| Compound | Symmetry | Theory | Result |
|---|---|---|---|
| KAsO2 | Pbcm | r2SCAN meta-GGA | Cv (T = 50 K) 24.0 J/(mol K); Cv (T = 100 K) 48.4 J/(mol K); Cv (T = 200 K) 70.8 J/(mol K); Cv (T = 298 K) 81.6 J/(mol K); Cv (T = 600 K) 94.0 J/(mol K); Cv (T = 1000 K) 97.6 J/(mol K) |
| orthorhombic PtHfSi | No. 62 | DFT (PBEsol) | lowest zone-center optical phonon frequency (negative if imaginary) 77.15 cm-1; linear CTE α_avg (300 K) 7.602 ×10⁻⁶ K⁻¹; Grüneisen constant γ at room temperature 2.001; isobaric heat capacity at room temperature 68.91 J/(mol K); S(298.15 K) 94.11 J/(mol K) |